Calculated properties

MgV$_2$O$_2$F$_8$ (C2/m, No. 12), external pressure of 1 GPa | HSE06+D3 | maximum distance from F to its first-shell neighbors: 1.982 Å | relative change in volume ΔV/V$_0$: -4.092 %